SCAN run on La-Zr-Ir-Rh compound La3ZrIr2Rh2 in P4mm, tetragonal (remark: doubtful: it includes the strain energy of another functional's geometry) finished: formation energy = -0.72 eV per atom
DFT (r2SCAN) run on Sc-Au-Zn compound Sc2AuZn in P4/mmm, tetragonal finished: formation energy = -0.65 eV per atom
DFT (r2SCAN) run on Li-Zn-Tl compound Li5ZnTl in R3m, rhombohedral finished: formation energy = -0.18 eV per atom
r²SCAN+rVV10 run on C12H18F12FeN6Sb2 in R-3, rhombohedral finished: formation energy = -0.80 eV per atom
SG4 run on Sr4ZnTl in P4/mmm finished: formation energy = -0.19 eV per atom
DFT (r2SCAN) run on Mn-Co-Zn compound Mn3Co4Zn in R-3m, rhombohedral finished: formation energy = -0.07 eV per atom
r²SCAN+rVV10 run on bismuth gallium oxide (BiGa2O5) in Pc, monoclinic finished: formation energy = -1.74 eV per atom
DFT (r2SCAN) run on magnesium iridium antimonide (Mg2IrSb) in P6_3/mmc, hexagonal finished: formation energy = -0.46 eV per atom